r2SCAN gives Sc6Ni5Rh in Cmmm a resistivity × MFP, worst axis of 8.84 ×10⁻¹⁶ Ω m².
HSE06 gives MgBeSn2P4 in I-4 a computed minimum direct band gap of 1.96 eV.